First-principles data

PBEsol run on AuAg8In2Sb (space group Amm2) finished: cell volume (24 atoms) = 438.8 Å³
r2SCAN run on Al4 N3 P1 (space group R3m, #160) finished: cell volume V (hexagonal axes, 24 atoms) = 297.5 Å³
HSE06 run on Au1 Pt3 (space group P4/mmm, #123) finished: unit cell volume (Z = 1) = 62.84 Å³, volume per atom = 15.71 Å³
PBE+D3(BJ) run on Ru1 S2 (space group P-3m1, #164) finished: cell volume = 48.37 Å³, number of atoms in the cell = 3
PBEsol run on HfCo4Al8 (space group I4/mmm) finished: unit cell volume (26 atoms) = 348.7 Å³
PBEsol run on Ba1 Ca1 O6 Ti2 (space group P4/mmm, #123) finished: unit-cell volume = 119.4 Å³, number of formula units Z = 1, volume per atom = 11.94 Å³
PET-MAD-S 1.6 (machine-learned potential) run on Hf1 Os2 (space group P6_3/mmc, #194) finished: volume of the conventional unit cell (12 atoms) = 197.7 Å³, volume per atom = 16.48 Å³
PBEsol run on Na2 Se1 (space group P6_3/mmc, #194) finished: cell volume V (Z = 2) = 134.9 Å³
r²SCAN+rVV10 run on Na5InCl6 (space group C2/m) finished: unit-cell volume (24 atoms) = 563.3 Å³, volume per atom = 23.47 Å³
PET-MAD-S 1.6 (machine-learned potential) run on BCT-ZnO finished: cell volume (Z = 4) = 98.45 Å³
r2SCAN run on Ni2AgSi4 (space group R-3m) finished: cell volume (hexagonal axes, Z = 3) = 298.0 Å³
SevenNet-l3i5 (machine-learned potential) run on LaYSc2O6 (space group P3m1) finished: volume of the unit cell (Z = 1) = 134.1 Å³
r²SCAN+rVV10 run on Er2 S5 Ti1 (space group Pbam, #55) finished: unit-cell volume = 307.7 Å³, number of formula units Z = 2, volume per atom = 19.23 Å³
HSE06 run on Mg4 S1 Se1 Te2 (space group P3m1, #156) finished: cell volume V = 230.9 Å³, number of formula units Z = 1
r²SCAN+rVV10 run on Hf1 O4 Zn2 (space group Imma, #74) finished: cell volume V = 325.4 Å³, number of atoms in the cell = 28
HSE06 run on Bi2 O6 Pb1 (space group P4_2/mnm, #136) finished: volume of the unit cell = 265.7 Å³, number of formula units Z = 2